Simulation summary

RbKSr2F6 (Pmc21) by r2SCAN → formation enthalpy -3.6 eV atom⁻¹